Ba2Ag2CoO2Se2 (I4/mmm), (001) surface, ending in half a plane of Se over Ba, from the bulk band edges; r2SCAN meta-GGA; E$_{vac}$ − E$_{CBM}$: 3.5 eV
AgMgVO4 (Pnma), (100) surface, ending in half a plane of Mg over 3 O, from the bulk band edges; HSE06 hybrid DFT; E$_{vac}$ − E$_{CBM}$: 2.5 eV
sodium hemiphosphate(1 0 0) (P2$_{1}$/c), top layer Na, then O, from the bulk band edges; HSE06 hybrid DFT; E$_{vac}$ − E$_{CBM}$: 1.0 eV
SrSbS$_{2}$I(0 1 0) (P2$_{1}$/m), 10.5 Å film; HSE06 hybrid DFT; E$_{vac}$ − E$_{CBM}$: 3.2 eV